formula & space group & theory & real dielectric function ε$_{1}$(633 nm) & imaginary part of the dielectric constant at a wavelength of 633 nm \\
\hline
intermetallic TaPd$_{8}$Al$_{2}$ & C2/m & r2SCAN meta-GGA & 3.5 & 25 \\
LaHfTaIr2 & I-4m2 & r2SCAN meta-GGA & 3.2 & 22 \\